DFT results

## AlNb$_{3}$O$_{24}$P$_{6}$ in R3
DFT-r2SCAN results
remark: signs depend on the cell's orientation
piezoelectric matrix element e$_{11}$ (stress-charge form): 0.02 C/m2
piezoelectric matrix element e$_{14}$ (stress-charge form): -0.07 C/m2
piezoelectric matrix element e$_{15}$ (stress-charge form): 0.06 C/m2
piezoelectric matrix element e$_{22}$ (stress-charge form): 0.06 C/m2
piezoelectric matrix element e$_{31}$ (stress-charge form): -0.04 C/m2
piezoelectric matrix element e$_{33}$ (stress-charge form): -0.11 C/m2

## aluminum tetraoxycarbide (Al$_{4}$CO$_{4}$) in Cmc2$_{1}$
DFT-r2SCAN results
remark: signs depend on the cell's orientation
piezoelectric matrix element e$_{15}$ (stress-charge form): -0.29 C/m2
piezoelectric matrix element e$_{24}$ (stress-charge form): 0.20 C/m2
piezoelectric matrix element e$_{31}$ (stress-charge form): -0.50 C/m2
piezoelectric matrix element e$_{32}$ (stress-charge form): -0.03 C/m2
piezoelectric matrix element e$_{33}$ (stress-charge form): -0.09 C/m2

## defect chalcopyrite cadmium indium selenide
r2SCAN+rVV10 and r2SCAN results
remark: signs depend on the cell's orientation
piezoelectric matrix element e$_{14}$ (stress-charge form): 0.23 C/m2
piezoelectric matrix element e$_{15}$ (stress-charge form): 0.02 C/m2
piezoelectric matrix element e$_{31}$ (stress-charge form): 0.02 C/m2
piezoelectric matrix element e$_{36}$ (stress-charge form): 0.27 C/m2

## F$_{4}$InZn in P1
DFT-r2SCAN results
remark: signs depend on the cell's orientation
piezoelectric matrix element e$_{21}$ (stress-charge form): -0.13 C/m2
piezoelectric matrix element e$_{22}$ (stress-charge form): -0.17 C/m2
piezoelectric matrix element e$_{23}$ (stress-charge form): -0.47 C/m2
piezoelectric matrix element e$_{24}$ (stress-charge form): 0.22 C/m2
piezoelectric matrix element e$_{25}$ (stress-charge form): 0.09 C/m2
piezoelectric matrix element e$_{26}$ (stress-charge form): 0.16 C/m2

## PtSSe in P3m1
r2SCAN+rVV10 and r2SCAN results
remark: signs depend on the cell's orientation
piezoelectric matrix element e$_{15}$ (stress-charge form): -0.24 C/m2
piezoelectric matrix element e$_{22}$ (stress-charge form): 0.06 C/m2
piezoelectric matrix element e$_{31}$ (stress-charge form): -0.13 C/m2
piezoelectric matrix element e$_{33}$ (stress-charge form): -0.48 C/m2

## AsCdGeP in Cc
DFT-r2SCAN results
remark: signs depend on the cell's orientation
piezoelectric matrix element e$_{31}$ (stress-charge form): 0.14 C/m2
piezoelectric matrix element e$_{32}$ (stress-charge form): -0.13 C/m2
piezoelectric matrix element e$_{33}$ (stress-charge form): 0.00 C/m2
piezoelectric matrix element e$_{35}$ (stress-charge form): 0.00 C/m2

## TbFe3(BO3)4 in R32
r2SCAN+U and HSE06 results
remark: signs depend on the cell's orientation
piezoelectric matrix element e$_{11}$ (stress-charge form): -0.89 C/m2
piezoelectric matrix element e$_{14}$ (stress-charge form): 0.34 C/m2

## InLa$_{3}$S$_{6}$ in P2$_{1}$2$_{1}$2
DFT-r2SCAN results
remark: signs depend on the cell's orientation
piezoelectric matrix element e$_{14}$ (stress-charge form): -0.14 C/m2
piezoelectric matrix element e$_{25}$ (stress-charge form): -0.11 C/m2
piezoelectric matrix element e$_{36}$ (stress-charge form): -0.32 C/m2

## bismuth tellurochloride (BiTeCl) in P6$_{3}$mc
r2SCAN+rVV10 and r2SCAN results
remark: signs depend on the cell's orientation
piezoelectric matrix element e$_{15}$ (stress-charge form): 0.15 C/m2
piezoelectric matrix element e$_{31}$ (stress-charge form): 0.31 C/m2
piezoelectric matrix element e$_{33}$ (stress-charge form): 0.28 C/m2

## MgBeSe2 in I-42d
DFT-r2SCAN results
remark: signs depend on the cell's orientation
piezoelectric matrix element e$_{14}$ (stress-charge form): 0.04 C/m2
piezoelectric matrix element e$_{36}$ (stress-charge form): 0.17 C/m2

## ordered InTe$_{0.5}$S$_{2.5}$ in P1
r2SCAN+rVV10 and r2SCAN results
remark: signs depend on the cell's orientation
piezoelectric matrix element e$_{31}$ (stress-charge form): -0.22 C/m2
piezoelectric matrix element e$_{32}$ (stress-charge form): -0.25 C/m2
piezoelectric matrix element e$_{33}$ (stress-charge form): 0.04 C/m2
piezoelectric matrix element e$_{34}$ (stress-charge form): -0.13 C/m2
piezoelectric matrix element e$_{35}$ (stress-charge form): 0.56 C/m2
piezoelectric matrix element e$_{36}$ (stress-charge form): 0.09 C/m2

## NaH$_{2}$PO$_{4}$·H$_{2}$O in Pna2$_{1}$
DFT-r2SCAN results
remark: signs depend on the cell's orientation
piezoelectric matrix element e$_{15}$ (stress-charge form): -0.01 C/m2
piezoelectric matrix element e$_{24}$ (stress-charge form): -0.07 C/m2
piezoelectric matrix element e$_{31}$ (stress-charge form): -0.01 C/m2
piezoelectric matrix element e$_{32}$ (stress-charge form): -0.11 C/m2
piezoelectric matrix element e$_{33}$ (stress-charge form): -0.17 C/m2

## KLiN2H4S2O6 in P21
DFT-r2SCAN results
remark: signs depend on the cell's orientation
piezoelectric matrix element e$_{14}$ (stress-charge form): 0.05 C/m2
piezoelectric matrix element e$_{16}$ (stress-charge form): -0.03 C/m2
piezoelectric matrix element e$_{21}$ (stress-charge form): -0.08 C/m2
piezoelectric matrix element e$_{22}$ (stress-charge form): -0.17 C/m2
piezoelectric matrix element e$_{23}$ (stress-charge form): 0.10 C/m2
piezoelectric matrix element e$_{25}$ (stress-charge form): 0.03 C/m2

## CrMgMn$_{3}$O$_{8}$ in Cm
r2SCAN+U and HSE06 results
remark: signs depend on the cell's orientation
piezoelectric matrix element e$_{11}$ (stress-charge form): 0.01 C/m2
piezoelectric matrix element e$_{12}$ (stress-charge form): -0.18 C/m2
piezoelectric matrix element e$_{13}$ (stress-charge form): -0.06 C/m2
piezoelectric matrix element e$_{15}$ (stress-charge form): -0.15 C/m2
piezoelectric matrix element e$_{24}$ (stress-charge form): -0.14 C/m2
piezoelectric matrix element e$_{26}$ (stress-charge form): -0.12 C/m2

## MgO$_{3}$Zn$_{2}$ in Imm2
DFT-r2SCAN results
remark: signs depend on the cell's orientation
piezoelectric matrix element e$_{15}$ (stress-charge form): 0.79 C/m2
piezoelectric matrix element e$_{24}$ (stress-charge form): -0.80 C/m2
piezoelectric matrix element e$_{31}$ (stress-charge form): 0.79 C/m2
piezoelectric matrix element e$_{32}$ (stress-charge form): -0.82 C/m2
piezoelectric matrix element e$_{33}$ (stress-charge form): -0.02 C/m2

## F$_{5}$O$_{7}$V$_{6}$ in P1
r2SCAN+U and HSE06 results
remark: signs depend on the cell's orientation
piezoelectric matrix element e$_{31}$ (stress-charge form): -0.34 C/m2
piezoelectric matrix element e$_{32}$ (stress-charge form): 0.07 C/m2
piezoelectric matrix element e$_{33}$ (stress-charge form): -0.35 C/m2
piezoelectric matrix element e$_{34}$ (stress-charge form): -0.06 C/m2
piezoelectric matrix element e$_{35}$ (stress-charge form): 0.17 C/m2
piezoelectric matrix element e$_{36}$ (stress-charge form): -0.11 C/m2

## Ag$_{2}$In$_{2}$SSe$_{3}$ in C2
r2SCAN+rVV10 and r2SCAN results
remark: signs depend on the cell's orientation
piezoelectric matrix element e$_{34}$ (stress-charge form): 0.15 C/m2
piezoelectric matrix element e$_{36}$ (stress-charge form): 0.17 C/m2

## stannite CFTS
r2SCAN and PBEsol+U results
remark: signs depend on the cell's orientation
piezoelectric matrix element e$_{14}$ (stress-charge form): 0.07 C/m2
piezoelectric matrix element e$_{36}$ (stress-charge form): 0.10 C/m2

## C$_{3}$Ca$_{3}$Se in P-6m2
DFT-r2SCAN results
remark: signs depend on the cell's orientation
piezoelectric matrix element e$_{22}$ (stress-charge form): -0.68 C/m2

## lithium hydrogen selenite (LiHSeO$_{3}$) in P2$_{1}$2$_{1}$2$_{1}$
DFT-r2SCAN results
remark: signs depend on the cell's orientation
piezoelectric matrix element e$_{14}$ (stress-charge form): 0.04 C/m2
piezoelectric matrix element e$_{25}$ (stress-charge form): 0.09 C/m2
piezoelectric matrix element e$_{36}$ (stress-charge form): -0.05 C/m2

## KLiSi2O5 in P21
DFT-r2SCAN results
remark: signs depend on the cell's orientation
piezoelectric matrix element e$_{14}$ (stress-charge form): 0.03 C/m2
piezoelectric matrix element e$_{16}$ (stress-charge form): 0.03 C/m2
piezoelectric matrix element e$_{21}$ (stress-charge form): -0.02 C/m2
piezoelectric matrix element e$_{22}$ (stress-charge form): -0.37 C/m2
piezoelectric matrix element e$_{23}$ (stress-charge form): -0.09 C/m2
piezoelectric matrix element e$_{25}$ (stress-charge form): 0.11 C/m2

## calcium zirconate (CaZrO$_{3}$) in R3c
DFT-r2SCAN results
remark: signs depend on the cell's orientation
piezoelectric matrix element e$_{15}$ (stress-charge form): 1.20 C/m2
piezoelectric matrix element e$_{22}$ (stress-charge form): 0.42 C/m2
piezoelectric matrix element e$_{31}$ (stress-charge form): -0.01 C/m2
piezoelectric matrix element e$_{33}$ (stress-charge form): 1.86 C/m2

## In$_{2}$O$_{7}$V$_{2}$ in Cm
r2SCAN+U and HSE06 results
remark: signs depend on the cell's orientation
piezoelectric matrix element e$_{31}$ (stress-charge form): -0.51 C/m2
piezoelectric matrix element e$_{32}$ (stress-charge form): -0.03 C/m2
piezoelectric matrix element e$_{33}$ (stress-charge form): -0.10 C/m2
piezoelectric matrix element e$_{35}$ (stress-charge form): 0.29 C/m2

## CFeO$_{5}$ in P1
r2SCAN+U+rVV10 and HSE06 results
remark: signs depend on the cell's orientation
piezoelectric matrix element e$_{31}$ (stress-charge form): -0.17 C/m2
piezoelectric matrix element e$_{32}$ (stress-charge form): 0.08 C/m2
piezoelectric matrix element e$_{33}$ (stress-charge form): -0.42 C/m2
piezoelectric matrix element e$_{34}$ (stress-charge form): -0.22 C/m2
piezoelectric matrix element e$_{35}$ (stress-charge form): -0.29 C/m2
piezoelectric matrix element e$_{36}$ (stress-charge form): -0.16 C/m2